scheelite-type RbTcO$_{4}$ (I4$_{1}$/a, no. 88) by DFT (r2SCAN) => cell volume (Z = 4) 448.3 Å³, volume per atom 18.68 Å³
Co2B (I4/mcm) by CHGNet 0.3.0 (machine-learned potential) => volume of the unit cell (12 atoms) 104.6 Å³
AgBrCl$_{6}$ (P-1, no. 2) by r2SCAN+rVV10 => unit-cell volume 202.0 Å³, number of formula units Z 1
YPt$_{5}$In$_{2}$ (I4/mmm, no. 139) by DFT (r2SCAN) => volume of the unit cell (16 atoms) 278.6 Å³
MgSnO2 (P21/m) by rev-vdW-DF2 => cell volume (8 atoms) 129.5 Å³
SrZn$_{2}$Y (Fm-3m, no. 225) by TPSS => cell volume 399.5 Å³, number of atoms in the cell 16
NdPmF$_{6}$ (P321, no. 150) by DFT (r2SCAN) => volume of the conventional unit cell (24 atoms) 303.8 Å³
CsSnF$_{2}$Br (Cm, no. 8) by DFT-PBEsol => conventional cell volume 297.1 Å³, number of formula units Z 2
Cs$_{2}$TcF$_{6}$ (P-3m1, no. 164) by DFT-PBEsol => cell volume 164.7 Å³, number of formula units Z 1, volume per atom 18.31 Å³
lithium niobate-type TiFeO$_{3}$ by DFT-PBE => unit-cell volume (hexagonal axes, 30 atoms) 312.9 Å³
SbI3Cl8 (P-1) by r2SCAN+D3(BJ)-ATM => volume of the conventional unit cell (Z = 1) 384.1 Å³
TaRu$_{3}$Ge$_{2}$ (P4/mmm, no. 123) by DFT-PBEsol => unit-cell volume 84.63 Å³, number of formula units Z 1
Pb4HgS3Se2 (I4mm) by hybrid DFT (HSE06) => unit cell volume (20 atoms) 535.4 Å³
Ga$_{5}$Al$_{3}$N$_{8}$ (R3m, no. 160) by DFT (r2SCAN) => conventional cell volume (hexagonal axes) 530.5 Å³, number of formula units Z 3
BaLaAlTiO$_{6}$ (R3m, no. 160) by DFT (r2SCAN) => cell volume (hexagonal axes) 710.4 Å³, number of formula units Z 6
CrTiCN (R3m, no. 160) by PET-OMat-S (machine-learned potential) (remark: not the ground state) => unit cell volume (hexagonal axes, 12 atoms) 112.8 Å³